Calculated properties

Ga2V4O9 (C2/c) was studied in r2SCAN+U, where its rms displacement along one axis at 298 K (Ga) equals 0.062 Å, its rms displacement along one axis at 298 K (V) equals 0.059 Å and its rms displacement along one axis at 298 K (O) equals 0.069 Å.

Within HSE06 hybrid DFT, trigonal Ac₃CuMn₂O₉ (P3̄m1) is found to have a sizes of the largest moments within atomic spheres (Mn) of 3.03 μB and a sizes of the largest moments within atomic spheres (Cu) of 0.59 μB.

orthorhombic Cu₄CdHgSn₂Te₈ (Amm2) was studied in DFT (PBEsol), where its formation energy equals -0.2 eV per atom.

Within r2SCAN+U, rhombohedral Mg₂CoF₆ (R3) is found to have a magnetisation of 0.32 T.

Within r2SCAN+rVV10 with HSE06 band edges, a substitutional promethium impurity at the mercury site in tetragonal MgHg₂CdTe₄ (I4̄2m) (growth conditions giving the lowest defect formation energy) is found to have a formation energy with Fermi level in mid gap of 1.10 eV.

Within r2SCAN meta-GGA, tetragonal YMn₄Al₈(110) surface (I4/mmm) (outermost layer 2 Al, subsurface 2 Al and 2 Mn) is found to have a work function of 4.0 eV.

Within r2SCAN meta-GGA, tetragonal Sr₃Al₂O₆ (I4/mmm) (temperature: 300 K) is found to have a cubic forces at classical thermal displacements percent of harmonic of 13, a four phonon percent of heat carrying phonons scattering of 4 and a tunnelling percent of conductivity of 5.

P4/nmm ZrS(001) on Fm-3m TaN(100) was studied in r2SCAN+rVV10, where its work of separation equals 0.911 J/m², its shortest distance across equals 2.62 Å and its contact potential equals 0.439 eV.